{"compound": "CaMg8Tc(CN2)10", "space_group": "P-3m1", "method": "r2SCAN", "ΔHf [eV/atom]": -0.64}
{"compound": "SbH4Br", "space_group": "P4/nmm", "method": "r²SCAN+D3(BJ)", "ΔHf [eV/atom]": 0.04}
{"compound": "cubic Laves phase EuPt₂", "method": "r2SCAN", "ΔHf [eV/atom]": -1.06}
{"compound": "tetragonal potassium niobium molybdenum oxide (KNbMoO₆)", "space_group": "P4bm", "method": "r²SCAN+rVV10", "ΔHf [eV/atom]": -2.50}